| formula | space group | functional | electron DOS effective mass [m0] | NC (300 K) [cm⁻³] | energy of the next same-spin conduction band above the lowest conduction band [eV] | hole mass [m0] | mh* (DOS) [m0] | valence band effective density of states Nv at 300 K [cm⁻³] |
|---|---|---|---|---|---|---|---|---|
| monoclinic ZnCr2O6 | #12 | r²SCAN+U | 13 | 1.2e+21 | 0.01 | 2.8 | 3.8 | 1.8e+20 |